DFT results

Compound	Space group	Method	Result
WRh8	I4/mmm, #139	r2SCAN+D3(BJ)	unit cell volume (Z = 2) 247.4 Å³
ordered Al0.75Ga0.25N	P3m1, #156	GGA-PBEsol	volume of the unit cell (16 atoms) 171.0 Å³; volume per atom 10.69 Å³
CuFe2(AsO4)2(OH)2	P-1, #2	r2SCAN+U	unit cell volume (17 atoms) 186.5 Å³
Zn3NiS4	Pm-3m, #221	r²SCAN	unit cell volume (8 atoms) 125.4 Å³